Computed values

According to HSE06 hybrid DFT, Cs3Al2Bi3 (space group P21/m) has a theoretical band gap of 1.06 eV.
According to PBE0, BaMgAg2V2O8 (space group P-3) (-1.6% uniaxial strain along [0001]) has a theoretical band gap of 5.14 eV.
At the r²SCAN+U level, UGeO<sub>4</sub> (space group I4<sub>1</sub>/amd, tetragonal) shows a theoretical band gap of 1.58 eV.
At the SCAN level, CdAc2O4 (space group I4/mmm) (on the lattice of MgAc2O4) shows a theoretical band gap of 0.00 eV.
According to HSE06+D3(BJ), TiPt2S2Se4 (space group P3m1) (-1.5% biaxial strain in the (0001) plane) has a theoretical band gap of 0.00 eV.
At the r²SCAN+rVV10 level, BaSr2GaO (space group P4/mmm) shows a theoretical band gap of 0.00 eV.
According to HSE06 hybrid DFT, CsNdP<sub>4</sub>O<sub>12</sub> (space group P2<sub>1</sub>, monoclinic) (remark: 4f levels left out) has a theoretical band gap of 7.17 eV.
At the HSE06 hybrid DFT level, In<sub>24</sub>GeSi<sub>23</sub>O<sub>72</sub> (space group P312, trigonal) shows a theoretical band gap of 4.31 eV.
According to DD-r²SCANH+SOC, CsRbK<sub>2</sub>Pt<sub>2</sub>Te<sub>4</sub> (space group C2, monoclinic) (-0.5% biaxial strain in the (010) plane) has a theoretical band gap of 1.94 eV.
At the HSE06 hybrid DFT level, CsRbSnCl<sub>6</sub> (space group P312, trigonal) shows a theoretical band gap of 4.38 eV.
According to GW (G0W0@HSE06), C<sub>20</sub>H<sub>10</sub>N<sub>2</sub> (space group P-1, triclinic) has a theoretical band gap of 2.65 eV.
According to HSE06 hybrid DFT, C<sub>16</sub>H<sub>14</sub> (space group C2/c, monoclinic) has a theoretical band gap of 6.17 eV.
At the PBE0 level, Ag<sub>2</sub>HgGeS<sub>2</sub>Te<sub>2</sub> (space group Aem2, orthorhombic) shows a theoretical band gap of 1.67 eV.
According to HSE06 hybrid DFT, Mg2C3 (space group C2/m) (+3.6% uniaxial strain along [001]) has a theoretical band gap of 1.91 eV.
At the r2SCAN meta-GGA level, Ta<sub>4</sub>B<sub>3</sub> (space group Cmcm, orthorhombic) (no spin) shows a theoretical band gap of 0.00 eV.
At the r²SCANh level, CdInGeAsSeBr<sub>2</sub> (space group P3m1, trigonal) shows a theoretical band gap of 1.48 eV.
At the HSE06 hybrid DFT level, CsCuZn<sub>2</sub>Cl<sub>6</sub> (space group C2/c, monoclinic) shows a theoretical band gap of 4.10 eV.
At the DFT (PBEsol) level, TiSi<sub>2</sub>O<sub>6</sub> (space group C2, monoclinic) (+3.6% uniaxial strain along [010], other dimensions held) shows a theoretical band gap of 4.34 eV.
According to DFT (PBEsol), Cs2AgTlCl5F (space group I4mm) has a theoretical band gap of 0.00 eV.
At the r2SCAN meta-GGA level, Kr (space group Fm-3m, cubic) (at 8 GPa) shows a theoretical band gap of 8.67 eV. Experimentally, Kr (solid) at ambient pressure has a band gap of 11.6 eV (ionization to conduction band bottom).
According to HSE06 hybrid DFT, Li4In3Ga (space group P4/mmm) (on the lattice of Mg4In3Ga) has a theoretical band gap of 0.00 eV.
According to r²SCAN+rVV10, Sr4Bi2O (space group I4mm) has a theoretical band gap of 1.23 eV.
At the GW (G0W0@r²SCAN) level, ScAgTe<sub>2</sub> (space group P-42<sub>1</sub>m, tetragonal) shows a theoretical band gap of 1.27 eV.
According to HSE06 hybrid DFT, Sr<sub>4</sub>HfN<sub>4</sub> (space group P-1, triclinic) has a theoretical band gap of 1.75 eV.